Formula & Symmetry & System & Theory & Result \\
\hline
Ga2 Ni1 Ru1 & P4/mmm, no. 123 & (111) face, terminated by Ga2 Ni1 Ru1 over Ga2 Ni1 Ru1 & r²SCAN & vertical relaxation of surface ruthenium (negative towards the centre of the slab) -0.11 Å; vertical relaxation of surface gallium (negative towards the centre of the slab) 0.18 Å; vertical relaxation of surface nickel (negative towards the centre of the slab) -0.11 Å \\
Ba1 F6 Mn2 & P$\bar{3}$1m, no. 162 & (10$\bar{1}$0) face, terminated by a half-occupied layer of BaF$_2$ over Mn & r²SCAN+U & vertical relaxation of surface fluorine (negative towards the centre of the slab) -0.09 Å; vertical relaxation of surface barium (negative towards the centre of the slab) -0.73 Å \\